Calculated properties

Ca2HfSnN4 [P2/m] (at 600 K) was studied in r²SCAN, where its lattice thermal conductivity within one 100 nm grain (a) equals 3.0 W/(m K), its lattice thermal conductivity within one 100 nm grain (b) equals 4.5 W/(m K) and its lattice thermal conductivity within one 100 nm grain (c) equals 2.1 W/(m K).
Within r²SCAN with HSE06 band edges, interstitial Mg in Mg2HfO4 [C2/m] is found to have a unpaired electrons (charge +2) of 0.00, a unpaired electrons (charge +1) of 1 and a unpaired electrons (charge 0) of 0.00.
La8Co3Pt [P1] was studied in r²SCAN, where its elastic constant (C44) equals 9.6 GPa, its elastic constant (C55) equals 16.2 GPa, its elastic constant (C66) equals 10.3 GPa, its elastic constant (C14) equals -4.1 GPa, its elastic constant (C15) equals 4.9 GPa and its elastic constant (C16) equals -0.8 GPa.
Within r²SCAN, CoMgLa₄(110) surface [F4̄3m, No. 216] (outermost layer La₆Mg₂Co₂, subsurface Mg) is found to have a work function of 2.75 eV.
Within r²SCAN, In₃Y₁₀As₃ [P6̄2m, No. 189] is found to have a resistivity times mean free path along worst axis of 82.1 ×10⁻¹⁶ Ω m² and a spin polarisation of current of 53 %.
Within mBEEF, a sheet of TaZr₃Se₈ [R3̄m, No. 166] (1 layer) is found to have a work function of 5.27 eV.
Within r²SCAN, the (110) surface of C53O [F-43m] is found to have a work function of 4.78 eV.
Within r²SCAN, SrYIn6 [P4/mmm] is found to have a resistivity times mean free path along worst axis of 13.3 ×10⁻¹⁶ Ω m².
ZnAu₂(CN)₈·8H₂O [P1̄, No. 2] was studied in r²SCAN+rVV10, where its bulk over shear modulus equals 2.61, its longitudinal sound speed equals 3.36 km/s, its transverse sound speed equals 1.69 km/s, its mean sound speed equals 1.90 km/s, its Debye temperature equals 248 K and its minimum lattice thermal conductivity equals 0.72 W/(m K).
Within r²SCAN+rVV10, C₂₆H₃₆NiO₄P₂ [P1̄, No. 2] is found to have an electrons per atom (filled shells, P 3p) of 2.6, a band centre from the valence band top (filled shells, P 3p) of -4.38 eV, an electrons per atom (filled shells, O 2p) of 4.7 and a band centre from the valence band top (filled shells, O 2p) of -4.88 eV.
Within r²SCAN, scheelite ZrGeO₄ (-1.6% biaxial strain in the (100) plane) is found to have a lowest optical phonon at the zone centre (negative if imaginary) of 171.3 cm⁻¹.
Within r²SCAN+rVV10, PtTe₂F [C2/m, No. 12] is found to have a volume of 22.6 Å³/atom.